Calculated properties

BaSrTiSe$_4$ in P2$_1$/m, No. 11, electron carriers by r2SCAN with spin–orbit coupling -> Seebeck coefficient at room temperature and a carrier concentration of 1e+18 cm⁻³ -600 uV/K, Seebeck coefficient at room temperature and a carrier concentration of 1e+19 cm⁻³ -402 uV/K, Seebeck coefficient at room temperature and a carrier concentration of 1e+20 cm⁻³ -206 uV/K, Seebeck coefficient at room temperature and a carrier concentration of 1e+21 cm⁻³ -39 uV/K
wurtzite-stannite Ag$_2$HgSnS$_4$, positive charge carriers (holes) by r2SCAN with spin–orbit coupling (remark: The undoped crystal's own electrons and holes change the coefficient by 10 μV/K or more up to 10¹⁹ per cm³ at 600 K and up to 10¹⁹ at 900 K, and the second set's often at heavier doping and lower temperature too. Those values, of which some even have their sign reversed, hang on the gap, and on giving electrons and holes the same relaxation time. r2SCAN usually makes a gap too narrow. HSE06 gives these bands a gap of 1.04 eV) -> Seebeck coefficient at room temperature and a carrier concentration of 1e+18 cm⁻³ 480 uV/K, Seebeck coefficient at room temperature and a carrier concentration of 1e+19 cm⁻³ 287 uV/K, Seebeck coefficient at room temperature and a carrier concentration of 1e+20 cm⁻³ 127 uV/K, Seebeck coefficient at room temperature and a carrier concentration of 1e+21 cm⁻³ 66 uV/K
ordered BaSe$_{0.8}$S$_{0.2}$ in Immm, No. 71, positive charge carriers (holes) by HSE06 with spin–orbit coupling -> Seebeck coefficient at room temperature and a carrier concentration of 1e+18 cm⁻³ 538 uV/K, Seebeck coefficient at room temperature and a carrier concentration of 1e+19 cm⁻³ 342 uV/K, Seebeck coefficient at room temperature and a carrier concentration of 1e+20 cm⁻³ 164 uV/K, Seebeck coefficient at room temperature and a carrier concentration of 1e+21 cm⁻³ 64 uV/K
double perovskite Sr$_2$LaBiO$_6$, electron carriers by HSE06 with spin–orbit coupling -> Seebeck coefficient at room temperature and a carrier concentration of 1e+18 cm⁻³ -428 uV/K, Seebeck coefficient at room temperature and a carrier concentration of 1e+19 cm⁻³ -236 uV/K, Seebeck coefficient at room temperature and a carrier concentration of 1e+20 cm⁻³ -101 uV/K, Seebeck coefficient at room temperature and a carrier concentration of 1e+21 cm⁻³ -43 uV/K
Sb$_3$AsTe$_6$ in P2$_1$/m, No. 11, electron carriers by HSE06 with spin–orbit coupling -> Seebeck coefficient at room temperature and a carrier concentration of 1e+18 cm⁻³ -345 uV/K, Seebeck coefficient at room temperature and a carrier concentration of 1e+19 cm⁻³ -168 uV/K, Seebeck coefficient at room temperature and a carrier concentration of 1e+20 cm⁻³ -41 uV/K, Seebeck coefficient at room temperature and a carrier concentration of 1e+21 cm⁻³ -18 uV/K
CoSc$_7$Br$_{12}$ in R$\bar{3}$, No. 148, positive charge carriers (holes) by HSE06 with spin–orbit coupling -> Seebeck coefficient at room temperature and a carrier concentration of 1e+18 cm⁻³ 713 uV/K, Seebeck coefficient at room temperature and a carrier concentration of 1e+19 cm⁻³ 514 uV/K, Seebeck coefficient at room temperature and a carrier concentration of 1e+20 cm⁻³ 316 uV/K, Seebeck coefficient at room temperature and a carrier concentration of 1e+21 cm⁻³ 114 uV/K
Sr2NH in R-3m, electrons by HSE06 with spin–orbit coupling -> Seebeck coefficient at room temperature and a carrier concentration of 1e+18 cm⁻³ -544 uV/K, Seebeck coefficient at room temperature and a carrier concentration of 1e+19 cm⁻³ -347 uV/K, Seebeck coefficient at room temperature and a carrier concentration of 1e+20 cm⁻³ -164 uV/K, Seebeck coefficient at room temperature and a carrier concentration of 1e+21 cm⁻³ -50 uV/K
Ba$_3$Zr$_2$TiO$_9$ in P$\bar{3}$m1, No. 164, electron carriers by HSE06 with spin–orbit coupling -> Seebeck coefficient at room temperature and a carrier concentration of 1e+18 cm⁻³ -581 uV/K, Seebeck coefficient at room temperature and a carrier concentration of 1e+19 cm⁻³ -385 uV/K, Seebeck coefficient at room temperature and a carrier concentration of 1e+20 cm⁻³ -201 uV/K, Seebeck coefficient at room temperature and a carrier concentration of 1e+21 cm⁻³ -74 uV/K
InTiSbO$_6$ in P$\bar{3}$1c, No. 163, positive charge carriers (holes) by HSE06 with spin–orbit coupling -> Seebeck coefficient at room temperature and a carrier concentration of 1e+18 cm⁻³ 784 uV/K, Seebeck coefficient at room temperature and a carrier concentration of 1e+19 cm⁻³ 585 uV/K, Seebeck coefficient at room temperature and a carrier concentration of 1e+20 cm⁻³ 388 uV/K, Seebeck coefficient at room temperature and a carrier concentration of 1e+21 cm⁻³ 200 uV/K
paraelectric lithium niobate, positive charge carriers (holes) by r2SCAN with spin–orbit coupling -> Seebeck coefficient at room temperature and a carrier concentration of 1e+18 cm⁻³ 742 uV/K, Seebeck coefficient at room temperature and a carrier concentration of 1e+19 cm⁻³ 544 uV/K, Seebeck coefficient at room temperature and a carrier concentration of 1e+20 cm⁻³ 347 uV/K, Seebeck coefficient at room temperature and a carrier concentration of 1e+21 cm⁻³ 166 uV/K
HgCd3O4 in Pmn21, holes by r2SCAN with spin–orbit coupling (remark: The undoped crystal's own electrons and holes change the coefficient by 10 μV/K or more up to 10²⁰ per cm³ at 300 K, up to 10²⁰ at 600 K and up to 10²¹ at 900 K, and the second set's often at heavier doping and lower temperature too. Those values, of which some even have their sign reversed, hang on the gap, and on giving electrons and holes the same relaxation time. r2SCAN usually makes a gap too narrow. HSE06 gives these bands a gap of 0.56 eV) -> Seebeck coefficient at room temperature and a carrier concentration of 1e+18 cm⁻³ -80 uV/K, Seebeck coefficient at room temperature and a carrier concentration of 1e+19 cm⁻³ -21 uV/K, Seebeck coefficient at room temperature and a carrier concentration of 1e+20 cm⁻³ 166 uV/K, Seebeck coefficient at room temperature and a carrier concentration of 1e+21 cm⁻³ 81 uV/K
C$_3$H$_4$KN$_7$O in P2$_1$, No. 4, positive charge carriers (holes) by HSE06 with spin–orbit coupling (remark: The holes are so heavy that they may hop rather than move in bands, which the calculation assumes) -> Seebeck coefficient at room temperature and a carrier concentration of 1e+18 cm⁻³ 724 uV/K, Seebeck coefficient at room temperature and a carrier concentration of 1e+19 cm⁻³ 526 uV/K, Seebeck coefficient at room temperature and a carrier concentration of 1e+20 cm⁻³ 328 uV/K, Seebeck coefficient at room temperature and a carrier concentration of 1e+21 cm⁻³ 131 uV/K